DFT results

| Crystal | Space group | System | Theory | Lattice thermal conductivity within one 100 nm grain (a) [W/(m K)] | Lattice thermal conductivity within one 100 nm grain (b) [W/(m K)] | Lattice thermal conductivity within one 100 nm grain (c) [W/(m K)] |
|---|---|---|---|---|---|---|
| cristobalite-type NOP | I212121 | at 600 K | DFT (r2SCAN) | 17 | 20 | 16 |
| BaGa2O4 | Cc | at 600 K | DFT (r2SCAN) | 1.2 | 0.92 | 1.4 |
| Mg2O7Te2 | Cm | at 600 K | DFT (r2SCAN) | 2.4 | 1.6 | 1.6 |
| orthorhombic perovskite InO3Pr | - | at 300 K | DFT (r2SCAN) | 2.7 | 2.6 | 2.8 |
| Al2BiSb | I-42d | at 600 K | r2SCAN+rVV10 | 3.8 | 3.8 | 3.3 |
| CoO6Pt3 | Cmmm | at 300 K | r2SCAN+U | 12 | 10 | 20 |
| Ga-1212 (Cu2GaO7Sr2Y) | - | at 300 K | DFT (r2SCAN) | 1.5 | 2.8 | 3.3 |
| O4ScY | Cm | at 300 K | DFT (r2SCAN) | 9.5 | 8.2 | 6.8 |
| Gd2O9W2 | P21/c | at 300 K | DFT (r2SCAN) | 2.6 | 1.5 | 2.3 |
| AsRhV | Pnma | at 300 K | DFT (r2SCAN) | 4.8 | 5.7 | 5.0 |
| N8O6P6Yb3 | P-3 | at 600 K | DFT (r2SCAN) | 1.6 | 1.6 | 0.59 |
| AgBaS3Sc | P21/m | at 300 K | DFT (r2SCAN) | 0.67 | 1.4 | 0.75 |
| pyroxene CaGe2NiO6 | - | at 300 K | r2SCAN+U | 3.7 | 3.3 | 5.5 |
| Ba3MoO9Rh2 | P63/mmc | at 300 K | DFT (r2SCAN) | 3.1 | 3.1 | 3.7 |
| beta-BrNZr | - | at 300 K | r2SCAN+rVV10 | 12 | 12 | 0.67 |
| B2MgO4 | C2/c | at 600 K | DFT (r2SCAN) | 6.1 | 8.5 | 12 |
| γ-MnP4 | - | at 600 K | DFT (r2SCAN) | 14 | 11 | 10 |
| ordered MoSe0.5S1.5 | P3m1 | at 600 K | r2SCAN+rVV10 | 23 | 23 | 0.38 |
| Fe2GeO4 | I41/a | at 300 K | r2SCAN+U | 8.7 | 8.7 | 8.2 |
| In2O6VZn | P1 | at 600 K | r2SCAN+U | 2.4 | 2.4 | 2.3 |
| BaCaCoN2 | C2/m | at 300 K | DFT (r2SCAN) | 3.9 | 3.1 | 2.8 |
| Nd4S12Si3 | R3c | at 300 K | DFT (r2SCAN) | 0.37 | 0.37 | 0.76 |
| Mg5CdS6 | C2/m | at 600 K | DFT (r2SCAN) | 1.9 | 1.9 | 2.0 |
| BCu2GaSe4 | I-4 | at 300 K | DFT (r2SCAN) | 2.6 | 2.6 | 2.5 |